DFT results

Zn2WO4 [C2/c] by r2SCAN+U -> convex hull distance ΔE_hull 133 meV atom⁻¹, theoretical density 6.71 g/cm³
NiGa2Se4 (0001) [P-3m1], top layer Se, then Ga, from the bulk band edges by HSE06 hybrid DFT -> surface ionization energy 5.2 eV
GaMoO2 [P2/c] by r2SCAN+U -> theoretical density 6.14 g/cm³
Mg2Ga2Te2S3 [P-3m1], temperature: 300 K by r2SCAN+rVV10 -> a-axis lattice thermal conductivity 5.3 W/(m K), κ_L,b 5.3 W/(m K), κ_L,c 0.78 W/(m K)